With r2SCAN, we obtain for interstitial S (S_{i}) diffusion in cadmium telluride (net charge 0) (remark: The final single points moved r2SCAN's barrier by +0.14 eV, so it depends on the k-points, or on which electronic state a run finds; this method missed its lab check) an activation energy for 3D migration of 0.37 eV.
Calculations on an aluminum(001) coating on rhombohedral trifluoride-structured aluminum fluoride (01−12) with r²SCAN+rVV10 (remark: this method failed a lab check: a work of adhesion's change between two substrates) yield a reversible work per unit area to separate the interface into two free surfaces of 0.380 J m⁻², a metal–substrate work of adhesion W_a (not exceeding 2σ_metal) of 0.380 J m⁻² and a contact angle θ of 133 °.
With r²SCAN+rVV10 with HSE06 band edges, we obtain for monolayer WSSe (S side down) on Al(100) (remark: this method failed a lab check: a barrier's change between two contacts, against spectra) a Schottky barrier to the conduction band of 0.501 eV and a Schottky barrier to the valence band of 1.429 eV.
Calculations on orthorhombic WRhPd [Imm2, orthorhombic] with isotropic Eliashberg theory in r²SCAN yield a r2SCAN-based critical temperature within the isotropic Migdal–Eliashberg formalism of 0.6 K.
With HSE06, we obtain for triclinic ScMg2Cu2 [P-1, triclinic] (remark: doubtful: the cells may differ in a second way, such as a distortion that only some of them made, so their differences needn't come from the stated change) a density of states within about 0.4 eV of the Fermi energy of 0.456 states/eV per atom.
Calculations on rhombohedral Cs3Ag3Bi2 [R-3m, rhombohedral] with r²SCAN+rVV10 yield an average electron effective mass of 0.37 m₀.
Calculations on Ba2FeNbO6 [Fm-3m] (at 300 K) with r²SCAN+U yield a median free path of the heat carriers of 11 nm, a v_median of heat-carrying phonons of 3.2 km/s and a thermal-conductivity-weighted median phonon lifetime of 5.0 ps.
Calculations on Fe2Ti3Sb(PO4)6 [P1] with r²SCAN+U yield an EFG V_zz (Sb) of -5.64 ×10²¹ V/m², an asymmetry parameter η of the Sb EFG tensor of 0.31, an unsigned quadrupole coupling constant (QCC) of Sb of 74.0 MHz and a maximum antimony nuclear quadrupole resonance (NQR) frequency of 21.8 MHz.
Calculations on H at an interstitial site in cubic Cd8Te7Se [F-43m, cubic] (in the growth environment that most promotes this defect) with r²SCAN+rVV10 with HSE06 band edges yield a formation energy ΔE_f with the Fermi level at the center of the bandgap of 1.66 eV.
Calculations on TiAgAuZn [F-43m] with r2SCAN yield a 3d orbital population per Ti atom (occupied states) of 3.1, a barycentre of the filled part of the Ti 3d band referenced to the Fermi energy of -1.80 eV, a 4d orbital population per Ag atom (occupied states) of 9.8, a barycentre of the filled part of the Ag 4d band referenced to the Fermi energy of -5.40 eV, a 5d orbital population per Au atom (occupied states) of 9.6 and a barycentre of the filled part of the Au 5d band referenced to the Fermi energy of -5.26 eV.
With r²SCAN with HSE06 band edges, we obtain for a Eu dopant on a Ba site in trigonal BaNbSbO6 [P-31c, trigonal] a 0–0 transition energy for hole capture starting from charge state 0 of 2.53 eV, a relaxation energy E_rel (hole capture, initial charge 0) of 0.46 eV, a mean phonon energy E_ph for capture of a hole by the 0 charge state of 52 meV, a S (Huang–Rhys, lower bound) for h⁺ capture at q = 0 of 8.7, a classical hole capture barrier from the configuration coordinate diagram (initial charge 0) of 2.35 eV and a photoluminescence peak energy for radiative recombination of a valence-band hole with the defect in charge state 0 of 2.07 eV.
Calculations on cubic aluminum(110) on orthorhombic potassium niobate (010) with r²SCAN+rVV10 (remark: this method failed a lab check: work of separation) yield a work per unit area to separate the interface into two free surfaces of 1.49 J m⁻².
Calculations on orthorhombic Sr2YCu2MnO7 [Ima2, orthorhombic] with r²SCAN+U yield a rigidity modulus of 64.8 GPa, a Young's modulus E of 166 GPa, a Poisson's ratio σ of 0.28, a density ρ of 5.51 g/cm3, a B of 125 GPa and a universal elastic anisotropy index of 0.25.
Calculations on tetragonal lithium nickel oxide [I41/a, tetragonal] with r²SCAN+U yield a bulk modulus K of 139 GPa.
Calculations on a neutral Mg vacancy (site 2 of 2) in Mg3Ag12Al [P4/mmm] (32-atom cell, from the pure elements) with r2SCAN yield a formation energy of 1.3 eV.
Calculations on body-centered tetragonal indium with r²SCANh (remark: from a calculation that gave no moduli) yield an elastic constant C11 of 50.9 GPa, an elastic constant C12 of 36.7 GPa, an elastic constant C13 of 44.8 GPa, an elastic constant C33 of 41.4 GPa, an elastic constant C44 of 5.4 GPa and an elastic constant C66 of 6.5 GPa. When it is measured, the C11 is 45.1 GPa (bct, single crystal, 300 K), the C12 is 39.5 GPa (single crystal, 293 K), the C13 is 40.5 GPa (single crystal, 293 K), the C33 is 44.3 GPa (tetragonal, single crystal, 300 K, adiabatic), the C44 is 6.52 GPa (tetragonal, single crystal) and the C66 is 12 GPa (tetragonal, In type).